First-principles data

As2BrHSr4 (R-3m) by DFT-PBEsol -> ΔH_f -1.23 eV atom⁻¹
Ir8K15O30Sc7 (C2/m) by hybrid DFT (HSE06) -> ΔH_f -1.87 eV atom⁻¹
Al2PdPt2 (P4/mbm) by DFT (r2SCAN) -> ΔH_f -0.91 eV atom⁻¹
O9Pb3TiZr2 (P3m1) by AM05 (remark: doubtful: it includes the strain energy of another functional's geometry) -> ΔH_f -2.45 eV atom⁻¹
AsKRb (Pmma) by r²SCAN+rVV10 -> ΔH_f -0.45 eV atom⁻¹
As4Pt4Zr3 (I-42m) by PET-OMAD-S (machine-learned potential) -> ΔH_f -0.78 eV atom⁻¹
InScO3 (Ia-3), randomly substituted solid solution by DFT (r2SCAN) -> ΔH_f -2.83 eV atom⁻¹
CMn2ScSi2Y (Cm) by DFT (r2SCAN) -> ΔH_f -0.62 eV atom⁻¹
B2NP (I-42d) by RPA@r²SCAN -> ΔH_f -0.49 eV atom⁻¹
GdOSi (R-3m) by DFT (r2SCAN) -> ΔH_f -2.29 eV atom⁻¹
LaZn3Ga2 (C2/m) by DFT (r2SCAN) -> ΔH_f -0.44 eV atom⁻¹
PHF4 (Pnma) by r²SCAN+rVV10 -> ΔH_f -2.29 eV atom⁻¹
FeCo (P-3m1) by DFT (r2SCAN) -> ΔH_f -0.17 eV atom⁻¹
Ge2PSbTe6 (Pm) by r²SCAN+rVV10 -> ΔH_f 0.03 eV atom⁻¹
VPdGa (P-62m) by DFT (LDA) (remark: doubtful: it includes the strain energy of another functional's geometry) -> ΔH_f -0.25 eV atom⁻¹
Ba2CuIrO6 (I4/m) by DFT (r2SCAN) -> ΔH_f -1.79 eV atom⁻¹
AsBMg4Se4 (P3m1) by r²SCAN+rVV10 -> ΔH_f -1.11 eV atom⁻¹
AuS2Tl (Imma) by hybrid DFT (HSE06) -> ΔH_f -0.11 eV atom⁻¹
Ga2Po4Sr (I422) by DFT-PBEsol -> ΔH_f -0.50 eV atom⁻¹
C18H17BrOTi (P-1) by r²SCAN+rVV10 -> ΔH_f -0.14 eV atom⁻¹
O7STe2 (Pmn21) by r²SCAN+rVV10 -> ΔH_f -1.25 eV atom⁻¹
S2Se2Te2W3 (P3m1) by r²SCAN+rVV10 -> ΔH_f -0.47 eV atom⁻¹
BiCsO6RaTe (P42/mmc) by DFT-PBEsol -> ΔH_f -1.66 eV atom⁻¹
AlCa5Mg2 (Pbam) by DFT (r2SCAN) -> ΔH_f -0.08 eV atom⁻¹